crystal	space group	theory	result
triclinic C7H9ClN4O2	#2	r2SCAN+rVV10	C24 1.5 GPa; C25 -2.8 GPa; C26 0.3 GPa; C34 -3.6 GPa; C35 7.9 GPa; C36 -3.1 GPa
C18H32N4O4	P-1	r2SCAN+rVV10	C44 7.5 GPa; C55 6.3 GPa; C66 10.3 GPa; C14 -3.9 GPa; C15 -2.1 GPa; C16 2.7 GPa
monoclinic HgBeS2	#8	DFT (r2SCAN)	C46 7.8 GPa
SrCa5S6	C2/m	DFT (r2SCAN)	C46 9.5 GPa
orthorhombic Sr2Pt2ZnAl	#72	DFT (r2SCAN)	C44 31.2 GPa; C55 32.2 GPa; C66 31.6 GPa
triclinic ZnC8O4F4·4H2O	#2	r2SCAN+rVV10	C11 48.9 GPa; C12 26.2 GPa; C13 31.1 GPa; C22 52.8 GPa; C23 23.5 GPa; C33 63.2 GPa
monoclinic BiMgO3	#14	DFT (r2SCAN)	C11 230 GPa; C12 107 GPa; C13 80.4 GPa; C22 262 GPa; C23 89.6 GPa; C33 221 GPa
orthorhombic BaGa2Si2	#63	DFT (r2SCAN)	C44 32.2 GPa; C55 50.7 GPa; C66 35.4 GPa